First-principles data

Sc$_{6}$As$_{3}$P$_{2}$S (No. 12) by r2SCAN -> Sc 3d PDOS at E$_{F}$ (states/eV/Sc atom) 0.28, As 4s PDOS at E$_{F}$ (states/eV/As atom) 0.001, As 4p PDOS at E$_{F}$ (states/eV/As atom) 0.054, P 3p PDOS at E$_{F}$ (states/eV/P atom) 0.047, S 3p PDOS at E$_{F}$ (states/eV/S atom) 0.033
ScIr2SiB (I4mm) by r2SCAN -> Sc 3d PDOS at E$_{F}$ (states/eV/Sc atom) 0.41, Ir 5d PDOS at E$_{F}$ (states/eV/Ir atom) 0.20, Si 3p PDOS at E$_{F}$ (states/eV/Si atom) 0.14, B 2p PDOS at E$_{F}$ (states/eV/B atom) 0.097
CmPd$_{3}$ (No. 221) by r2SCAN -> N_6d(E$_{F}$) of curium in states/(eV·Cm atom) 0.31, N_5f(E$_{F}$) of curium in states/(eV·Cm atom) 0.038, Pd 4d PDOS at E$_{F}$ (states/eV/Pd atom) 0.080
MnNi5 (Amm2) by r2SCAN -> Mn 3d PDOS at E$_{F}$ (states/eV/Mn atom) 0.22, Ni 3d PDOS at E$_{F}$ (states/eV/Ni atom) 0.91
scandium chromium iridium antimonide ScCrIr$_{2}$Sb$_{2}$ (No. 31) by r2SCAN -> Sc 3d PDOS at E$_{F}$ (states/eV/Sc atom) 0.68, Cr 3d PDOS at E$_{F}$ (states/eV/Cr atom) 1.02, Ir 5d PDOS at E$_{F}$ (states/eV/Ir atom) 0.37, Sb 5s PDOS at E$_{F}$ (states/eV/Sb atom) 0.028, Sb 5p PDOS at E$_{F}$ (states/eV/Sb atom) 0.45
half-Heusler HfRuSb by r2SCAN -> Hf 5d PDOS at E$_{F}$ (states/eV/Hf atom) 1.38, Ru 4d PDOS at E$_{F}$ (states/eV/Ru atom) 1.12, Sb 5s PDOS at E$_{F}$ (states/eV/Sb atom) 0.023, Sb 5p PDOS at E$_{F}$ (states/eV/Sb atom) 0.64
Y$_{3}$Cu$_{4}$Zn$_{4}$ intermetallic (No. 71) by r2SCAN -> Y 4d PDOS at E$_{F}$ (states/eV/Y atom) 1.13, Cu 3d PDOS at E$_{F}$ (states/eV/Cu atom) 0.089, Zn 3d PDOS at E$_{F}$ (states/eV/Zn atom) 0.011
Ti12InSn3 (Pmmm) by r2SCAN -> Ti 3d PDOS at E$_{F}$ (states/eV/Ti atom) 0.69, In 5s PDOS at E$_{F}$ (states/eV/In atom) 0.010, In 5p PDOS at E$_{F}$ (states/eV/In atom) 0.16, Sn 5s PDOS at E$_{F}$ (states/eV/Sn atom) 0.008, Sn 5p PDOS at E$_{F}$ (states/eV/Sn atom) 0.11
YPd3Al2 (P6/mmm) by r2SCAN -> Y 4d PDOS at E$_{F}$ (states/eV/Y atom) 0.76, Pd 4d PDOS at E$_{F}$ (states/eV/Pd atom) 0.23, Al 3p PDOS at E$_{F}$ (states/eV/Al atom) 0.42
rubidium sodium cadmium fluoride Rb$_{2}$NaCdF$_{6}$ (No. 225) by r2SCAN -> Cd 4d PDOS at E$_{F}$ (states/eV/Cd atom) 1.14, F 2p PDOS at E$_{F}$ (states/eV/F atom) 0.81
CaZn2Al5 (Immm) by r2SCAN -> Ca 3d PDOS at E$_{F}$ (states/eV/Ca atom) 0.20, Zn 3d PDOS at E$_{F}$ (states/eV/Zn atom) 0.012, Al 3p PDOS at E$_{F}$ (states/eV/Al atom) 0.16
scandium manganese ruthenium carbide ScMnRu$_{2}$C (No. 123) by r2SCAN -> Sc 3d PDOS at E$_{F}$ (states/eV/Sc atom) 0.12, Mn 3d PDOS at E$_{F}$ (states/eV/Mn atom) 0.43, Ru 4d PDOS at E$_{F}$ (states/eV/Ru atom) 0.61, C 2p PDOS at E$_{F}$ (states/eV/C atom) 0.080
ordered Hf$_{0.75}$Ti$_{0.25}$Si (No. 6) by r2SCAN -> Hf 5d PDOS at E$_{F}$ (states/eV/Hf atom) 0.29, Ti 3d PDOS at E$_{F}$ (states/eV/Ti atom) 0.48, Si 3p PDOS at E$_{F}$ (states/eV/Si atom) 0.051
nickel rhodium boride NiRh$_{3}$B$_{2}$ (No. 12) by r2SCAN -> Ni 3d PDOS at E$_{F}$ (states/eV/Ni atom) 0.69, Rh 4d PDOS at E$_{F}$ (states/eV/Rh atom) 0.73, B 2p PDOS at E$_{F}$ (states/eV/B atom) 0.15
La6Bi5Te (C2/m) by r2SCAN+rVV10 -> La 5d PDOS at E$_{F}$ (states/eV/La atom) 0.36, La 4f PDOS at E$_{F}$ (states/eV/La atom) 0.050, Bi 6s PDOS at E$_{F}$ (states/eV/Bi atom) 0.001, Bi 6p PDOS at E$_{F}$ (states/eV/Bi atom) 0.061, Te 5s PDOS at E$_{F}$ (states/eV/Te atom) 0.001, Te 5p PDOS at E$_{F}$ (states/eV/Te atom) 0.034
gold tin antimonide Au$_{3}$Sn$_{2}$Sb$_{2}$ (No. 12) by r2SCAN+rVV10 -> Au 5d PDOS at E$_{F}$ (states/eV/Au atom) 0.097, Sn 5s PDOS at E$_{F}$ (states/eV/Sn atom) 0.072, Sn 5p PDOS at E$_{F}$ (states/eV/Sn atom) 0.45, Sb 5s PDOS at E$_{F}$ (states/eV/Sb atom) 0.058, Sb 5p PDOS at E$_{F}$ (states/eV/Sb atom) 0.46
copper zirconium selenide Cu$_{3}$ZrSe$_{4}$ (No. 215) by r2SCAN -> Cu 3d PDOS at E$_{F}$ (states/eV/Cu atom) 1.01, Zr 4d PDOS at E$_{F}$ (states/eV/Zr atom) 0.53, Se 4p PDOS at E$_{F}$ (states/eV/Se atom) 1.05
francium zinc americium selenide FrZnAmSe$_{3}$ (No. 63) by r2SCAN+rVV10 -> Zn 3d PDOS at E$_{F}$ (states/eV/Zn atom) 0.007, Am 6d PDOS at E$_{F}$ (states/eV/Am atom) 0.050, Am 5f PDOS at E$_{F}$ (states/eV/Am atom) 1.57, Se 4p PDOS at E$_{F}$ (states/eV/Se atom) 0.21
Sr$_{2}$InBi$_{5}$ intermetallic (No. 139) by r2SCAN+rVV10 -> Sr 4d PDOS at E$_{F}$ (states/eV/Sr atom) 0.31, In 5s PDOS at E$_{F}$ (states/eV/In atom) 0.23, In 5p PDOS at E$_{F}$ (states/eV/In atom) 0.29, Bi 6s PDOS at E$_{F}$ (states/eV/Bi atom) 0.045, Bi 6p PDOS at E$_{F}$ (states/eV/Bi atom) 0.61
lanthanum iron platinum silicide La$_{2}$FePtSi$_{4}$ (No. 38) by r2SCAN -> La 5d PDOS at E$_{F}$ (states/eV/La atom) 0.69, La 4f PDOS at E$_{F}$ (states/eV/La atom) 0.099, Fe 3d PDOS at E$_{F}$ (states/eV/Fe atom) 1.52, Pt 5d PDOS at E$_{F}$ (states/eV/Pt atom) 0.29, Si 3p PDOS at E$_{F}$ (states/eV/Si atom) 0.25
cesium silver actinium fluoride Cs$_{3}$Ag$_{2}$AcF$_{9}$ (No. 164) by r2SCAN -> Ag 4d PDOS at E$_{F}$ (states/eV/Ag atom) 1.03, Ac 6d PDOS at E$_{F}$ (states/eV/Ac atom) 0.016, Ac 5f PDOS at E$_{F}$ (states/eV/Ac atom) 0.009, F 2p PDOS at E$_{F}$ (states/eV/F atom) 0.13
rutile-type CrO$_{2}$ by r2SCAN+U -> Cr 3d PDOS at E$_{F}$ (states/eV/Cr atom) 0.18, O 2p PDOS at E$_{F}$ (states/eV/O atom) 0.11
BaAgAu$_{2}$Zn$_{2}$ intermetallic (No. 164) by r2SCAN -> Ba 5d PDOS at E$_{F}$ (states/eV/Ba atom) 0.40, Ag 4d PDOS at E$_{F}$ (states/eV/Ag atom) 0.029, Au 5d PDOS at E$_{F}$ (states/eV/Au atom) 0.048, Zn 3d PDOS at E$_{F}$ (states/eV/Zn atom) 0.003
Mg$_{2}$AgIn$_{8}$ intermetallic (No. 123) by r2SCAN -> Ag 4d PDOS at E$_{F}$ (states/eV/Ag atom) 0.064, In 5s PDOS at E$_{F}$ (states/eV/In atom) 0.13, In 5p PDOS at E$_{F}$ (states/eV/In atom) 0.34
Sr2RhC2 (P-3m1) by r2SCAN -> Sr 4d PDOS at E$_{F}$ (states/eV/Sr atom) 0.75, Rh 4d PDOS at E$_{F}$ (states/eV/Rh atom) 0.27, C 2p PDOS at E$_{F}$ (states/eV/C atom) 0.20
ordered SrSn$_{0.5}$Si$_{0.5}$ (No. 38) by r2SCAN -> Sr 4d PDOS at E$_{F}$ (states/eV/Sr atom) 0.38, Sn 5s PDOS at E$_{F}$ (states/eV/Sn atom) 0.026, Sn 5p PDOS at E$_{F}$ (states/eV/Sn atom) 0.17, Si 3p PDOS at E$_{F}$ (states/eV/Si atom) 0.19
ScIr$_{5}$Ga$_{4}$ intermetallic (No. 123) by r2SCAN -> Sc 3d PDOS at E$_{F}$ (states/eV/Sc atom) 0.32, Ir 5d PDOS at E$_{F}$ (states/eV/Ir atom) 0.28, Ga 4s PDOS at E$_{F}$ (states/eV/Ga atom) 0.029, Ga 4p PDOS at E$_{F}$ (states/eV/Ga atom) 0.082
TiMnIr2 (P4/mmm) by r2SCAN -> Ti 3d PDOS at E$_{F}$ (states/eV/Ti atom) 0.25, Mn 3d PDOS at E$_{F}$ (states/eV/Mn atom) 0.23, Ir 5d PDOS at E$_{F}$ (states/eV/Ir atom) 0.25
CaIr$_{6}$Al$_{12}$ intermetallic (No. 166) by r2SCAN -> Ca 3d PDOS at E$_{F}$ (states/eV/Ca atom) 0.26, Ir 5d PDOS at E$_{F}$ (states/eV/Ir atom) 0.27, Al 3p PDOS at E$_{F}$ (states/eV/Al atom) 0.27
cesium copper iridium oxide Cs$_{2}$Cu$_{2}$IrO$_{6}$ (No. 166) by r2SCAN+U -> Cu 3d PDOS at E$_{F}$ (states/eV/Cu atom) 0.22, Ir 5d PDOS at E$_{F}$ (states/eV/Ir atom) 1.20, O 2p PDOS at E$_{F}$ (states/eV/O atom) 0.32
Ru$_{2}$PdGa$_{4}$ intermetallic (No. 139) by r2SCAN -> Ru 4d PDOS at E$_{F}$ (states/eV/Ru atom) 0.70, Pd 4d PDOS at E$_{F}$ (states/eV/Pd atom) 0.22, Ga 4s PDOS at E$_{F}$ (states/eV/Ga atom) 0.036, Ga 4p PDOS at E$_{F}$ (states/eV/Ga atom) 0.23
Ca$_{6}$Pd$_{5}$Sn intermetallic (No. 71) by r2SCAN -> Ca 3d PDOS at E$_{F}$ (states/eV/Ca atom) 0.30, Pd 4d PDOS at E$_{F}$ (states/eV/Pd atom) 0.15, Sn 5s PDOS at E$_{F}$ (states/eV/Sn atom) 0.014, Sn 5p PDOS at E$_{F}$ (states/eV/Sn atom) 0.91